Computed values

Dy₂CdTe₄ [Fd3̄m] / r²SCAN+rVV10 shifted to the HSE06 gap (remark: 4f levels left out) / refractive index at long wavelengths: 2.85 / electronic permittivity: 8.11 / refractive index at 589 nm: 3.30 / onset of direct absorption at 1 per μm: 1.95 eV / calculated onset above band gap: 1.36 eV / onset of direct absorption at 10 per μm: 2.60 eV
C14H13BrN2PdS [P-1] / r²SCAN+rVV10 / mean Bader charge (N): -0.58 e / mean Bader charge (H): 0.06 e / mean Bader charge (Pd): 0.52 e / mean Bader charge (C): 0.02 e / mean Bader charge (S): 0.10 e / mean Bader charge (Br): -0.53 e
SnGeO₂F₄ [P2₁/c] / r²SCAN+rVV10 / density: 5.63 g/cm³ / energy above competing phases: 67 meV/atom / cohesive energy: 4.37 eV/atom
Pd₄GaBi₅ [C2/m] / r²SCAN / volume: 24 Å³/atom
La2Ni2Al [Cmmm] / r²SCAN / width of hyperbolic range: 0.00 eV / mean interband ε2 from 800 to 2500 nm: 38
Zr₂₀Si₁₆C [P1], NM calculation / r²SCAN / density: 5.64 g/cm³ / cohesive energy: 6.22 eV/atom / states at Fermi level: 0.378 per eV per atom
MgNiAs2O6 [P1] / r²SCAN+U / net moment: 0.0 μB/atom
ZrCoZn₂ [Cmcm] / r²SCAN / field gradient Vzz (Zr): 6.20 ×10²¹ V/m² / field gradient's asymmetry (Zr): 0.41 / quadrupole coupling size (Zr): 26.4 MHz / highest NQR line (Zr): 7.67 MHz / field gradient Vzz (Co): -3.74 ×10²¹ V/m² / field gradient's asymmetry (Co): 0.27
C10H10N4O4S2 [P21/c] / r²SCAN+rVV10 / energy of formation: -0.3 eV/atom
Fe3CuSb12 [R-3] / r²SCAN / energy of formation: 0.0 eV/atom
Ca₂Al₃ [Fdd2] / r²SCAN / shear modulus: 30.5 GPa / Young's modulus: 75.1 GPa / Poisson ratio: 0.23 / density: 2.19 g/cm³ / hydrostatic bulk modulus: 46.6 GPa / universal anisotropy index: 0.71
Ba₅SrO₆ [C2/m], oxygen interstitial (Oᵢ), growth conditions giving the lowest defect formation energy / r²SCAN with HSE06 band edges (remark: further charges may be stable) / formation energy with Fermi level at valence band top (charge 0): 0.75 eV / formation energy with Fermi level at valence band top (charge -1): 3.52 eV / formation energy with Fermi level at valence band top (charge -2): 5.16 eV
Tl₂Ag₂USe₄ [C2/m] / r²SCAN+rVV10 / net moment: 0.0 μB/atom
BaMgSn₂ [Pnma] / r²SCAN / interband ε2 (3 eV): 16 / interband ε2 (5 eV): 5.0
Mg₃Zn₂STe₄ [Cm] / vdW-DF3-opt1 / calculated band gap: 1.6 eV
MgBiO₃ [R3̄], (112̄0) surface, t_film = 11.1 Å / HSE06 / surface electron affinity: 4.3 eV
SrCaMg2Si2 [P-3m1] / r²SCAN / elastic constant (C11): 112 GPa / elastic constant (C12): 28.8 GPa / elastic constant (C13): 27.7 GPa / elastic constant (C33): 47.0 GPa / elastic constant (C44): 38.9 GPa / elastic constant (C14): 1.5 GPa
La3Pd4Cu4 [Immm], +1% uniaxial strain along [100] / HSE06 / density of states within about 0.4 eV of the Fermi level: 0.358 states/eV per atom / energy relative to the unstrained cell: 0.491 meV/atom / uniaxial stress, positive in tension: 0.844 GPa
MgCd3S2Se2 [R3m], at 1.5 GPa / GGA-PBEsol (remark: doubtful) / mean electronic relative permittivity: 6.368 / long-wavelength refractive index (mean over directions): 2.523
MgCdSn₂As₄ [I4̄] / r²SCAN+rVV10 / shear modulus: 24.9 GPa / Young's modulus: 65.1 GPa / Poisson ratio: 0.31 / density: 5.06 g/cm³ / hydrostatic bulk modulus: 56.4 GPa / universal anisotropy index: 0.78
GeAs₂Te₄ [R3̄m], -3.6% axial strain in the [11̄00] direction / r²SCAN+rVV10 / volume: 27 Å³/atom
HgSn₂I₄ [R3̄m] / r²SCAN+rVV10 / electron density of states mass: 0.37 m_e / effective density of conduction states at 300 K: 5.7e+18 per cm³ / distance to the next conduction band: 0.08 eV / hole mass: 0.66 m_e / hole density of states mass: 0.65 m_e / effective density of valence states at 300 K: 1.3e+19 per cm³
Zr3Ga5 [Cmcm] / r²SCAN / permittivity at 633 nm (ε1): 5.2 / permittivity at 633 nm (ε2): 20
film of amorphous Nb₂Si₂O₉ on germanium / r²SCAN with hybrid band edges (remark: a learned potential made the glass; this method failed its lab check) / hole barrier: 4.638 eV